At the PBEsol+DMFT at 600 K with a fixed double counting, paramagnetic level, tetragonal TbTiSi (space group P4/nmm, tetragonal) (remark: 4f levels left out; 4f moments left out) shows a paramagnetic DMFT band gap of 0.0 eV, a DFT+DMFT mass enhancement factor of 1.22, a DMFT Sommerfeld coefficient per mole of formula units of 11.6 mJ/(mol K²), a maximum instantaneous local moment along a single axis (DMFT) of 1.66 Bohr magnetons and a max. long-lived local moment mz (DMFT, PM phase) of 0.35 Bohr magnetons.